Crystal, Symmetry, Method, Result
orthorhombic Fe2Ti2Zn, Immm, r2SCAN, mean-field critical temperature 687 K; Weiss temperature 687 K; spin wave (SW) bandwidth WSW 362 meV
orthorhombic SbSc2Y, Cmcm, r2SCAN, mean-field critical temperature 285 K; Weiss temperature 115 K